- calcium palladium germanide (Ca2Pd2Ge) [Cmce, no. 64]: r²SCAN+rVV10 unit cell volume 421.2 Å³, number of atoms in the cell 20, volume per atom 21.06 Å³